| crystal | symmetry | system | functional | result |
|---|---|---|---|---|
| TiAl (101)–Al2O3 (0001) (corundum type) interface | - | - | r²SCAN+rVV10 | spacing 2.12 Å |
| Si2Ge3C | Imm2 | - | LDA | lowest optical phonon at the zone centre (negative if imaginary) 98.27 cm⁻¹ |
| Pd6GaAl | Cmmm | - | r2SCAN | interband ε2 (0.5 eV) 34; interband ε2 (0.75 eV) 36; interband ε2 (1 eV) 42; interband ε2 (1.25 eV) 37; interband ε2 (1.5 eV) 32; interband ε2 (2 eV) 20 |
| AgCuSbS4 | Imma | - | r2SCAN | states at the Fermi level 0.11 per eV per atom |
| Cs3SbO3 | P2_13 | temperature: 300 K | r²SCAN+rVV10 | median free path (heat carriers) 18 nm; median speed (heat carriers) 1.4 km/s; median lifetime (heat carriers) 10 ps |
| NaBiSe2 | R-3m | - | PBEsol | volume 26.4 Å³/atom |
| BaAgBi | P-6m2 | - | r²SCAN+rVV10 | wavelength (dip in reflectance) 450 nm; reflectance (dip in reflectance) 38 % |
| Ti4PdPt | P4/mmm | - | r2SCAN | states at the Fermi level 0.53 per eV per atom |
| InSiTe | R-3m | F replacing Te, optimal growth conditions for forming the defect | r²SCAN+rVV10 with HSE06 band edges | formation energy with Fermi level at valence band top (charge +1) 0.72 eV; formation energy with Fermi level at valence band top (charge -1) 1.90 eV |
| Y2Au3InAl4 | P-4m2 | - | r2SCAN | electrons per atom (filled shells, Y 4d) 2.1; band centre from the Fermi level (filled shells, Y 4d) -2.21 eV; electrons per atom (filled shells, Au 5d) 9.5; band centre from the Fermi level (filled shells, Au 5d) -5.71 eV; electrons per atom (filled shells, In 5s) 1.0; band centre from the Fermi level (filled shells, In 5s) -6.77 eV |
| Rb3Rh2Br9 | P63/mmc | - | r²SCAN+rVV10 shifted to the HSE06 gap | calculated onset above band gap 0.11 eV; onset of direct absorption at 10 per μm 3.59 eV; direct absorption at 589 nm 0.00 per μm; efficiency of an ideal solar cell 0.5 μm thick by direct absorption 9.3 % |
| Co2VO5 | Cc | - | r²SCAN+U | net moment 0.00 μB/atom |
| TaPtS5 | Cmcm | - | r²SCAN+rVV10 | nearest neighbours (Pt–S) 2.37 Å; nearest neighbours (Ta–S) 2.48 Å |
| HfNb3Al2C2 | P3m1 | - | r2SCAN | reflectance (450 nm) 46 %; reflectance (550 nm) 44 %; reflectance (633 nm) 47 %; reflectance (650 nm) 48 % |
| TiTaPt6 | P4/mmm | - | r2SCAN | field gradient Vzz (Ti) -0.50 ×10²¹ V/m²; field gradient's asymmetry (Ti) 0.00; quadrupole coupling size (Ti) 2.96 MHz; highest NQR line (Ti) 0.635 MHz; field gradient's asymmetry (Ta) 0.00 |
| Ag2NiInF8 | P2/m | - | r²SCAN+U | energy of formation -2.01 eV/atom |